Calculated properties

tetragonal AlCuNb (I4mm, No. 107) / PET-OMat-S (machine-learned potential) / minimum optical phonon frequency ω_min at the Γ point (imaginary modes negative) 159.9 cm-1
tetragonal FeMnTe2 (P-4m2, No. 115) / BEEF-vdW / minimum optical phonon frequency ω_min at the Γ point (imaginary modes negative) 82.44 cm-1
tetragonal Pt2ScMgSr (I-4m2, No. 119), same cell size and shape as SrMgTiPt2 / PBEsol / minimum optical phonon frequency ω_min at the Γ point (imaginary modes negative) 91.82 cm-1
orthorhombic RhZnScO4 (Imma, No. 74), -0.75% equibiaxial strain in (100) / r2SCAN / minimum optical phonon frequency ω_min at the Γ point (imaginary modes negative) 124.4 cm-1
HgCd5S2Te4 (P3m1) / PET-OMat-S (machine-learned potential) / minimum optical phonon frequency ω_min at the Γ point (imaginary modes negative) 17.08 cm-1
orthorhombic ordered InP0.75Sb0.25 (Amm2, No. 38) / LDA / minimum optical phonon frequency ω_min at the Γ point (imaginary modes negative) 33.51 cm-1
trigonal ScLu2Li3S6 (P-31m, No. 162) / PBEsol / minimum optical phonon frequency ω_min at the Γ point (imaginary modes negative) 77.25 cm-1 / orientationally averaged electronic relative permittivity εr,∞ 6.793 / mean long-wavelength refractive index 2.606 / linear birefringence (e-ray index minus o-ray index) -0.328
VNi2Si2 (I4/mmm) / PBEsol / minimum optical phonon frequency ω_min at the Γ point (imaginary modes negative) 158.5 cm-1
ScTaO4 (C2/c), on the lattice of YTaO4 / PBEsol / minimum optical phonon frequency ω_min at the Γ point (imaginary modes negative) 69.83 cm-1 / orientationally averaged electronic relative permittivity εr,∞ 5.362 / mean long-wavelength refractive index 2.316
monoclinic ordered Mg0.25Cd0.25Zn0.5S (Cm, No. 8), +1.6% equibiaxial strain in (001) / PBEsol / minimum optical phonon frequency ω_min at the Γ point (imaginary modes negative) 57.99 cm-1 / orientationally averaged electronic relative permittivity εr,∞ 5.623 / mean long-wavelength refractive index 2.371
orthorhombic PbPtSeTe (Pmn21, No. 31) / rVV10 / minimum optical phonon frequency ω_min at the Γ point (imaginary modes negative) 29.38 cm-1
rhombohedral Zn7S4Se3 (R3m, No. 160) / PET-OMat-S (machine-learned potential) / minimum optical phonon frequency ω_min at the Γ point (imaginary modes negative) 31.68 cm-1 / lattice thermal conductivity (κxx + κyy + κzz)/3 at 300 K 10.97 W/(m K) / phonon thermal conductivity perpendicular to the c-axis at 300 K 11.81 W/(m K) / lattice thermal conductivity κL along c at 300 K 9.290 W/(m K) / κl,avg (300 K, no isotope scattering) 11.35 W/(m K)
orthorhombic SnGaAu2Sr (Imm2, No. 44) / PET-OMat-S (machine-learned potential) / minimum optical phonon frequency ω_min at the Γ point (imaginary modes negative) 33.38 cm-1
orthorhombic TaSi (Pnma, No. 62) / PET-OMAD-S (machine-learned potential) / minimum optical phonon frequency ω_min at the Γ point (imaginary modes negative) 115.2 cm-1
Co3N (P6322), +0.75% uniaxial strain along [0001] / PBEsol / minimum optical phonon frequency ω_min at the Γ point (imaginary modes negative) 144.9 cm-1
rhombohedral Al4CdP4Te (R3m, No. 160), uniaxial [11-20] strain of -1% / r2SCAN / minimum optical phonon frequency ω_min at the Γ point (imaginary modes negative) 31.84 cm-1